Calculated properties

Compound, Space group, Case, Theory, Result
Zn4InGaO7, P63/mmc, "-3.6% biaxial strain in the (11-20) plane, other dimensions held", r2SCAN meta-GGA, lowest optical phonon frequency at Γ (imaginary shown as negative) 19.91 1/cm; mean clamped-ion dielectric constant 4.016; long-wavelength index of refraction (isotropic average) 2.004
Al4GeO8, C2/m, interstitial O, r²SCAN with HSE06 band edges, number of unpaired spins in charge state +1 1; number of unpaired spins in charge state 0 0.00; number of unpaired spins in charge state -1 1; number of unpaired spins in charge state -2 0.00
TiCd2, P6/mmm, -, optB86b-vdW, calculated band gap 0.0 eV
BaLa2Ag3, P4/mmm, -, r2SCAN meta-GGA, reflectance at a wavelength of 450 nm 41 %; reflectance at a wavelength of 550 nm 49 %; reflectance at a wavelength of 633 nm 46 %; reflectance at a wavelength of 650 nm 45 %